Simulation summary

Ca1 S1 Se1 Zn1 (P3m1) | DFT-r2SCAN | unit cell volume 107.7 Å³ | number of atoms in the cell 4 | volume per atom 26.92 Å³
Sn1 Zr2 (P6_3/mmc) | DFT-PBEsol | unit cell volume (6 atoms) 128.4 Å³
Mn3PtPdNi (Pmm2) | DFT-PBE (remark: not the ground state) | unit cell volume (6 atoms) 85.85 Å³
Ge2 La3 N11 Si2 Ti2 (Pba2) | DFT-r2SCAN | unit cell volume 562.8 Å³ | number of formula units Z 2
Mn2AlPb (I4mm) | PET-OMat-S (machine-learned potential) | unit cell volume 138.0 Å³ | number of atoms in the cell 8
InCrO3 (Pnma) | r2SCAN+U | unit cell volume (20 atoms) 210.4 Å³
CsAgZnTe2 (Cmme) | r2SCAN+rVV10 | unit cell volume (20 atoms) 626.8 Å³
Ga1 I3 (R-3) | r2SCAN+D4 | unit cell volume (hexagonal axes) 867.8 Å³ | number of atoms in the cell 24
C1 Ta1 V1 (P3m1) | DFT-PBE | unit cell volume 37.72 Å³ | number of atoms in the cell 3
kesterite-type Li2CuPS4 | PET-OMAD-S (machine-learned potential) | unit cell volume (Z = 2) 291.5 Å³
NiWO4 (P2/c) | MACE-MPA-0 (machine-learned potential) | unit cell volume (Z = 2) 135.4 Å³
Cu1 La2 Pd2 (Immm) | DFT-r2SCAN | unit cell volume (Z = 2) 222.7 Å³
Ca1 Ir1 O3 (Cmcm) | SevenNet-l3i5 (machine-learned potential) | unit cell volume (Z = 4) 233.4 Å³
Al1 In4 P5 (Imm2) | DFT-PBE | unit cell volume (20 atoms) 501.7 Å³ | volume per atom 25.08 Å³
Ge1 Si3 (R-3m) | GFN1-xTB (tight binding) | unit cell volume (hexagonal axes) 283.1 Å³ | number of formula units Z 3 | volume per atom 23.59 Å³
LaHfNbO5 (P3) | DFT-r2SCAN | unit cell volume 798.6 Å³ | number of formula units Z 7